Calculated properties

Mn-Ru-Sn compound MnRuSn$_4$ (I422)
functional: DFT-LDA
density of states within about 0.4 eV of the Fermi level: 0.592 states/eV per atom
spin polarisation near the Fermi level: -23.45 %
largest spin moment on one atom: 2.619 μB

manganese chromium boride (MnCrB$_4$) (P6/mmm)
functional: DFT-LDA
density of states within about 0.4 eV of the Fermi level: 0.616 states/eV per atom
spin polarisation near the Fermi level: 19.12 %
largest spin moment on one atom: 1.675 μB

Sc-Pt-Zn compound Sc$_4$Pt$_2$Zn (R$\bar{3}$m), Sc-site Zr (11-fold site), substituted fraction x = 1/16
functional: BEEF-vdW
density of states within about 0.4 eV of the Fermi level: 0.823 states/eV per atom

Hg$_2$MnZnS$_2$Se$_2$ (Cm)
functional: GGA-PBEsol
remark: not the ground state
density of states within about 0.4 eV of the Fermi level: 0.051 states/eV per atom
spin polarisation near the Fermi level: 75.32 %
largest spin moment on one atom: 4.184 μB
energy of mixing from HgZnSSe and HgMnSSe in the Cm structure: -9.318 meV/atom